Computed values

Tl2W3Te7I6 (P31m), (11-20) surface | r²SCAN+rVV10 | γ_surf: 0.16 J/m^2